Simulation summary

N2 O1 Sn1 Ti4 (No. 187) was studied in OFR2, where its conventional cell volume (Z = 1) equals 95.18 Å³ and its volume per atom equals 11.90 Å³. Within r2SCAN+rVV10, Cl5 F3 Ge1 Nb1 (No. 2) is found to have a conventional cell volume (Z = 2) of 479.2 Å³. Hf5 S1 Se8 Te1 (No. 8) was studied in PET-MAD-S 1.6+D3(BJ) (machine-learned potential), where its conventional cell volume equals 761.9 Å³ and its number of atoms in the cell equals 30. Within HSE06, Ti (P6/mmm) is found to have a conventional cell volume (3 atoms) of 50.77 Å³. Within r²SCAN, Ca2AuP (Cmcm) is found to have a conventional cell volume of 425.8 Å³, a number of formula units Z of 4 and a volume per atom of 26.61 Å³. Within B3LYP, K1 O6 Te2 Y1 (No. 62) is found to have a conventional cell volume (40 atoms) of 762.4 Å³. Ag1 In1 S4 Zr1 (No. 74) was studied in r²SCAN, where its conventional cell volume equals 636.2 Å³ and its number of formula units Z equals 4. Within r2SCAN+rVV10, Cs4IBr3 (Cmmm) is found to have a conventional cell volume (16 atoms) of 790.7 Å³. Ba2 Se6 Tl3 U1 (No. 12) was studied in r2SCAN+rVV10, where its conventional cell volume equals 787.4 Å³ and its number of formula units Z equals 2. Ca1 Cd1 Mg2 Te4 (No. 139) was studied in PET-MAD-S 1.6 (machine-learned potential), where its conventional cell volume equals 457.5 Å³ and its number of formula units Z equals 2. Within GGA-PBEsol, Al3 Ga1 N4 (No. 12) is found to have a conventional cell volume of 137.4 Å³ and a number of formula units Z of 2. LaYAl2 (Amm2) was studied in r²SCAN, where its conventional cell volume (8 atoms) equals 223.3 Å³. full-Heusler Ni2MnSn was studied in r²SCAN, where its conventional cell volume (Z = 4) equals 218.1 Å³ and its volume per atom equals 13.63 Å³. Hg3 Pt3 Sc2 Zr1 (No. 38) was studied in HSE06, where its conventional cell volume equals 345.9 Å³, its number of atoms in the cell equals 18 and its volume per atom equals 19.21 Å³. Within PET-OMat-S (machine-learned potential), Ag3 Ba2 In4 Li1 (No. 115) is found to have a conventional cell volume of 279.5 Å³ and a number of formula units Z of 1. CaTe (calcium monotelluride) (No. 194) was studied in vdW-DF3-opt1, where its conventional cell volume (Z = 2) equals 126.5 Å³ and its volume per atom equals 31.63 Å³. C2 P1 S1 V4 (No. 187) was studied in r²SCAN, where its conventional cell volume equals 88.88 Å³ and its number of atoms in the cell equals 8. Within LDA, SrCdAsF (P4/nmm) is found to have a conventional cell volume of 155.7 Å³ and a number of atoms in the cell of 8. Within HSE06, Bi1 Fe1 O4 (No. 65) is found to have a conventional cell volume of 143.4 Å³ and a number of formula units Z of 2. Within SevenNet-0 (machine-learned potential), AlB2-type hafnium diboride (No. 191) is found to have a conventional cell volume (3 atoms) of 29.89 Å³ and a volume per atom of 9.964 Å³. Ag3 Co3 Cu1 (No. 8) was studied in MACE-MPA-0 (machine-learned potential), where its conventional cell volume (14 atoms) equals 200.8 Å³. Within LDA, ordered Hg0.5Zn0.5Te (No. 122) is found to have a conventional cell volume of 475.1 Å³ and a number of atoms in the cell of 16. Within vdW-DF-cx, Ga1 Rh1 Zr1 (No. 62) is found to have a conventional cell volume (12 atoms) of 200.1 Å³. F6 Pt1 Tl2 (No. 164) was studied in r²SCAN, where its conventional cell volume (Z = 1) equals 146.6 Å³.